First-principles data

[r2SCAN] orthorhombic Mn2La2SiO7 (space group #18): net moment = 0.00 μB/formula unit
[r2SCAN+U] Cs2PuO2Br4 (space group P21/c): magnetic moment = 2.00 μB per formula unit
[r2SCAN+U] V5O8 (space group P-1): total magnetic moment = 9.00 μB/formula unit
[r2SCAN] SmAgIn2 (space group I4/mmm) (remark: 4f moments left out): net moment per formula unit = 0.00 μB
[r2SCAN+rVV10] tetragonal InHg2CuTe4 (space group #121): total spin moment = 0.00 μB/formula unit
[HSE06] monoclinic Ru3Cd2O8 (space group #12) (remark: other calculations of this phase find no net moment): total magnetic moment = 4.00 μB/formula unit
[rSCAN] hexagonal Pd5Fe (space group #189): magnetic moment = 4.95 μB per formula unit
[r2SCAN+U] MgCoHfO4 (space group P4122): total spin moment = 0.00 μB per formula unit
[r2SCAN+U] orthorhombic Nb2Ni5O10 (space group #65): total spin moment per formula unit = 0.00 μB
[r2SCAN] ZrIr3B (space group Pm-3m): total magnetic moment = 0.00 μB per formula unit
[HSE06] cubic Ni7Mn (space group #225) (remark: doubtful: the cells may be in different spin or electronic states, so their differences needn't come from the stated change): net magnetic moment = 9.41 μB/formula unit
[vdW-DF-cx] cubic NiCo3H4 (space group #221) (remark: another spin order may be lower): magnetic moment = 3.36 μB per formula unit
[LDA] cubic Cr4InAuTe8 (space group #216) (remark: another spin order may be lower): total spin moment per formula unit = 11.71 μB
[r2SCAN+U] Sr2MnTeO6 (space group I4/m): net magnetic moment = 0.00 μB per formula unit
[r2SCAN] cubic OsKO3 (space group #227): net magnetic moment = 0.00 μB/formula unit
[HSE06] tetragonal ZrTbSb (space group #139) (remark: other calculations of this phase find no net moment): total spin moment per formula unit = 6.74 μB